We ran r²SCAN+rVV10 on monoclinic Al16In15TcSb31Se [Cm] and found that its V/N is 31.5 A^3/atom.
When tetragonal Ag2Nb5 [I4/mmm] (under biaxial strain of +1.2% in the (110) plane) is calculated with PET-OMat-S (machine-learned potential), the V/N is 18.4 A^3/atom.